crystal; space group; system; theory; remark; result
diamond cubic Si; Fd-3m; Bi on Si's site next to Bi on Si's site; HSE06; -; "net spin moment (charge +2) 0 μB; net spin moment (charge +1) 1 μB; net spin moment (charge 0) 0 μB"
indium gallium zinc oxide (InGaZnO4); P2/m; F–Li complex (F_{i}–Li_{Zn}), ordered alloy structure; HSE06; "Li_Zn–F_i(0) can rearrange into a lower defect; Li_Zn–F_i can rearrange into a lower defect"; net spin moment (charge 0) 2 μB
alpha-quartz SiO2; P3221; S on O's site next to Zr on Si's site; HSE06; some electrons of S_O–Zr_Si(-2) may be the host's own; net spin moment (charge -2) 0 μB